Computed values

According to r2SCAN meta-GGA, Al2Zn4Mg3 (C2/m) has an electron occupation of the 3d subshell per zinc atom of 10, a centroid of the occupied Zn 3d PDOS (EF = 0) of -7.80 eV, an electron occupation of the 3p subshell per aluminum atom of 3.6 and a centroid of the occupied Al 3p PDOS (EF = 0) of -3.18 eV.
According to r2SCAN meta-GGA, Zn2Mg4Ca (R-3m) has an electron occupation of the 3d subshell per zinc atom of 10 and a centroid of the occupied Zn 3d PDOS (EF = 0) of -7.34 eV.
According to r2SCAN meta-GGA, Sn2CuPd (P-3m1) has an electron occupation of the 5p subshell per tin atom of 2.6 and a centroid of the occupied Sn 5p PDOS (EF = 0) of -3.14 eV.
At the r2SCAN+rVV10 level, C16H12 (P21/c) shows an electron occupation of the 2p subshell per carbon atom of 3.1, an occupied C 2p band centre relative to the VBM of -5.15 eV, an electron occupation of the 1s subshell per hydrogen atom of 0.7 and an occupied H 1s band centre relative to the VBM of -5.85 eV.